CaMg2Bi2 [P-3m1], Bi vacancy, in the growth that favours it most | r²SCAN+rVV10 with HSE06 band edges | formation energy at the VBM for charge state +3: 2.32 eV | formation energy at the VBM for charge state +2: 1.69 eV | formation energy at the VBM for charge state +1: 1.34 eV | formation energy at the VBM for charge state 0: 2.08 eV | formation energy at the VBM for charge state -1: 3.17 eV
Ba1 Ca1 Cd1 Sb2 [Cmc2$_{1}$, #36] | r²SCAN+rVV10 and r²SCAN | second-order elastic constant C$_{44}$: 17.6 GPa | second-order elastic constant C$_{55}$: 24.9 GPa | second-order elastic constant C$_{66}$: 38.4 GPa
Ba2GeO4 [I4/mmm], +2% uniaxial strain along [001] | PBEsol+D3 | V/N: 14.8 Å^3/atom
O2 Sr1 [C2/c, #15] | r²SCAN | second-order elastic constant C$_{44}$: 27.5 GPa | second-order elastic constant C$_{55}$: 43.4 GPa | second-order elastic constant C$_{66}$: 28.8 GPa | second-order elastic constant C$_{15}$: -5.6 GPa | second-order elastic constant C$_{25}$: -16.1 GPa | second-order elastic constant C$_{35}$: -10.7 GPa
Hf2 La1 Sn1 [Cmcm, #63] | r²SCAN | ρ × λ (worst axis): 103 ×10⁻¹⁶ Ω m²
Al2In2GaN5 [R-3m] | GGA-PBEsol | lowest ω$_{opt}$(Γ) (< 0 if imaginary): 87.23 cm-1 | average high-frequency dielectric constant: 7.634 | zero-frequency electronic refractive index (directional average): 2.763 | birefringence (n$_{e}$ − n$_{o}$): 0.072
Mo4ZnGeC2 [P-6m2] | r²SCAN | interband imaginary permittivity ε″ at 0.5 eV: 33 | interband imaginary permittivity ε″ at 0.75 eV: 38 | interband imaginary permittivity ε″ at 1 eV: 39 | interband imaginary permittivity ε″ at 1.25 eV: 35 | interband imaginary permittivity ε″ at 1.5 eV: 30 | interband imaginary permittivity ε″ at 2 eV: 21
K3Nb8O10F4 [P4mm] | r²SCAN | heat of formation: -2.62 eV/atom
Ge2 La2 N2 Pd1 Pt1 [P-4m2, #115], ε = +1.6% along [110], all other strain components zero | PET-OMat-S (machine-learned potential) | energy relative to the unstrained structure: 2.223 meV atom⁻¹ | stress along the uniaxial loading direction (positive for tension): 2.346 GPa
La6 O12 Rh1 [R-3, #148] | r²SCAN | magnetic moment: 0.16 μB/atom
As1 Bi1 Cu1 Sr1 [P4/nmm, #129] | r²SCAN+rVV10 | heat of formation: -0.62 eV/atom
Mg3 Mn1 O4 [R-3m, #166] | r²SCAN+U | calculated energy gap: 3.40 eV
O8 Pa1 Pu1 V2 [P1, #1] | r²SCAN+U | shortest V–O bond length: 1.83 angstrom | shortest Pa–O bond length: 2.15 angstrom | shortest Pu–O bond length: 2.25 angstrom
In4 O9 Sc2 [P-3c1, #165], indium vacancy, Wyckoff position 4d (1/3, 2/3, 0.02), most favorable growth conditions for the defect | r²SCAN with HSE06 band edges (remark: further charges may be stable) | energy of defect formation with the Fermi level at the gap centre: 4.58 eV
Mg9 O24 V10 [P-1, #2] | r²SCAN+U | energy above the convex hull: 87 meV atom⁻¹ | crystal density: 4.07 g/cm3
Al1 Cu1 Mg2 S4 [I-42m, #121] | r²SCAN+D3(BJ)-ATM | average high-frequency dielectric constant: 4.753 | zero-frequency electronic refractive index (directional average): 2.180 | birefringence (n$_{e}$ − n$_{o}$): -0.069